Experimental results

compound, source, ordered moment [μB]
"CoPt (P4/mmm, CuAuI type, atomically ordered, for Pt)", measured, 0.25
"Mn2SiO4 (Pnma, orthorhombic, for Mn, 4.2 K)", measured, 5
"HoSb (Fm-3m, for Ho)", measured, 9.3
"Dy2Co7B3 (1a site, for Dy, 2 K)", measured, 9.4